formula & symmetry & theory & static relative permittivity \\
\hline
2H-CrS$_2$ & P6$_3$/mmc, hexagonal & r2SCAN+rVV10 and PBEsol+U & 25.0 \\
Cu$_2$HgSiTe$_3$S & Cm, monoclinic & r2SCAN and r2SCAN+rVV10 & 16.4 \\